Calculated properties

We ran r2SCAN meta-GGA on Sr2ZnCd3Ga2Si2 (space group C2) and found that its avg. NN distance at the Ga site (5 neighbors) is 2.663 angstrom.